Simulation summary

* YN [P63/mmc]: r²SCAN conventional cell volume 68.60 Å³, number of atoms in the cell 4
* AsSeS [C2/m]: r²SCAN+rVV10 unit cell volume (12 atoms) 271.8 Å³
* InAs (indium arsenide) [Pa3̄]: PET-OMAD-S (machine-learned potential) volume of the conventional unit cell 410.2 Å³, number of atoms in the cell 16
* SrRh₆As₄ [P6̄m2]: r²SCAN unit-cell volume 174.2 Å³, number of formula units Z 1
* Ni₂B (dinickel boride) [I4/mcm]: LAK volume of the unit cell 106.4 Å³, number of formula units Z 4, volume per atom 8.870 Å³
* SnSi4C5 [I-4]: LDA conventional cell volume (20 atoms) 218.9 Å³
* Ge2Al2Se5 [P-3m1]: rev-vdW-DF2 unit cell volume 198.3 Å³, number of atoms in the cell 9
* Ca₃PdPt₈ [R3̄m]: r²SCAN conventional cell volume (hexagonal axes, Z = 3) 660.6 Å³
* 1T-HfS2 [P-3m1]: rev-vdW-DF2 unit cell volume (3 atoms) 65.86 Å³
* Cs₂Hg₃S₄ [Ibam]: revTPSS cell volume V (Z = 4) 1076 Å³
* Na₂PdC₂ [P3̄m1]: SevenNet-0 (machine-learned potential) conventional cell volume (5 atoms) 91.92 Å³
* Cs2LiAlCl6 [Fm-3m]: r²SCAN+rVV10 volume of the unit cell (Z = 4) 997.6 Å³
* Sc₃RhNi₂SiGe₂ [Amm2]: r²SCAN volume of the conventional unit cell (Z = 2) 278.5 Å³, volume per atom 15.47 Å³
* Ba₆Zn₂HgIn₃ [Immm]: GGA-PBEsol cell volume (Z = 2) 833.1 Å³, volume per atom 34.71 Å³
* Co2AgCu [I-4m2]: EAM (force field) unit cell volume 419.6 Å³, number of atoms in the cell 32
* NaInSn2 [C2221]: r²SCAN cell volume 484.3 Å³, number of formula units Z 4
* Cs₂SrCaCl₆ [Fm3̄m]: GGA-PBEsol unit cell volume 1319 Å³, number of atoms in the cell 40, volume per atom 32.97 Å³
* ScVGe₄ [F222]: GGA-PBEsol cell volume V 380.5 Å³, number of formula units Z 4, volume per atom 15.85 Å³
* Cr6N [P-31m]: SevenNet-l3i5 (machine-learned potential) unit cell volume 77.72 Å³, number of atoms in the cell 7
* CH₃SnNO [Pnma]: r²SCAN+rVV10 cell volume V 375.3 Å³, number of atoms in the cell 28, volume per atom 13.40 Å³
* Ti₃Ir₄Al [Pmma]: r²SCAN volume of the conventional unit cell 233.9 Å³, number of formula units Z 2
* Ta₃VW₄ [P4/mmm]: LAK unit cell volume 134.3 Å³, number of formula units Z 1
* NaSrNi₂N₂ [Pmmm]: r²SCAN cell volume V (Z = 1) 95.94 Å³
* SrLaRhTiO₆ [P2₁]: revTPSS cell volume V (20 atoms) 242.4 Å³